Computed values

r2SCAN+U predicts that TlMnF4 in No. 15 has an electrons per atom (filled shells, F 2p) of 5.6 and a band centre from the valence band top (filled shells, F 2p) of -3.73 eV.
DFT (r2SCAN) predicts that Y2RhIrIn4 in Amm2 has a field gradient Vzz (Rh) of 4.11 ×10²¹ V/m² and a field gradient's asymmetry (Rh) of 0.61.
r2SCAN+DMFT at 600 K with a fixed double counting predicts that YFe2SiC in Cmcm (double counting: fixed, bands: r2scan, kelvin: 600) has a magnetic ions' share of the states at the poorer edge of the gap by DMFT, taken as 0 if there is no gap or a wide band sets it of 0.00 %.
r2SCAN+U predicts that α′-NaV2O5 has a density of 3.49 g/cm³. Experimentally, NaV2O5 (α', Pmn21) has a density of 3.42 g/cm³ (directly measured density).
DFT (r2SCAN) gives NaYRuH6 in No. 216 an elastic constant (C11) of 139 GPa, an elastic constant (C12) of 37.3 GPa and an elastic constant (C44) of 47.0 GPa.
DFT (r2SCAN) predicts that a neutral interstitial hydrogen atom (H_i) in BaOsBiO6 in No. 149 (supercell size: 27 atoms) has a density of states within about 0.4 eV of the Fermi level of 0.286 states/eV per atom, a spin polarisation near the Fermi level of 63.76 %, a net spin moment of the cell of 2 μB and a largest spin moment on one atom of 0.391 μB.
r2SCAN+U gives Ac3Cu2CmO8 in P4mm a sizes of spin moments (with spin-orbit coupling, Cu) of 0.49 μB and a sizes of spin moments (with spin-orbit coupling, Cm) of 6.11 μB.
r2SCAN+rVV10 gives non-crystalline silicon aluminum oxynitride (Al/(Si+Al) = 0.1, N/(N+O) = 0.9) (remark: a learned potential made the glass) a density of 3.01 g/cm³.